DFT results

compound & space group & theory & result \\
\hline
Hg$_3$Zn$_2$Te$_5$ (mercury zinc telluride) & Cm & PET-OMat-S (machine-learned potential) & volume of the conventional unit cell 675.2 Å³; number of formula units Z 2 \\
Na$_3$TaS$_4$ (sodium tantalum sulfide) & P$\bar{4}$3m & LDA & volume of the conventional unit cell 303.9 Å³; number of formula units Z 1 \\
Sr2Au4InAl3 & P-4m2 & r²SCAN & volume of the conventional unit cell (10 atoms) 221.1 Å³ \\
Li-Al compound LiAl$_3$ & Cmmm & GGA-PBEsol & volume of the conventional unit cell 129.4 Å³; number of formula units Z 2; volume per atom 16.18 Å³ \\
Zr-W-Re compound Zr$_3$WRe$_5$ & R$\bar{3}$m & r²SCAN & volume of the conventional unit cell (hexagonal axes, Z = 6) 948.8 Å³; volume per atom 17.57 Å³ \\
Sc$_2$AsSb & R$\bar{3}$m & r²SCAN & volume of the conventional unit cell (hexagonal axes, 12 atoms) 275.3 Å³; volume per atom 22.94 Å³ \\
SnGeSeTe & Pm & rev-vdW-DF2 & volume of the conventional unit cell 222.3 Å³; number of formula units Z 2 \\
Sc-Cu-Ga compound Sc$_3$Cu$_8$Ga & R3m & r²SCAN & volume of the conventional unit cell (hexagonal axes, 36 atoms) 513.0 Å³ \\
pyrochlore Tl$_2$Ru$_2$O$_7$ & - & r²SCAN & volume of the conventional unit cell (88 atoms) 1067 Å³ \\
ZnIn2Te4 & I-4 & r2SCAN+rVV10 & volume of the conventional unit cell (Z = 2) 467.7 Å³ \\
Co-Ni compound CoNi$_7$ & Fm$\bar{3}$m & TM & volume of the conventional unit cell (32 atoms) 334.3 Å³ \\
Sr-Au-Al compound SrAu$_2$Al$_3$ & P6/mmm & MS-B86bl & volume of the conventional unit cell 120.9 Å³; number of formula units Z 1; volume per atom 20.15 Å³ \\